Calculated properties

Ga₅In₃N₇Sb (#6) | PBEsol | conventional cell volume (16 atoms): 248.2 Å³
Zr₃Hf₄PbO₁₆ (#1) | r2SCAN | conventional cell volume (Z = 1): 274.3 Å³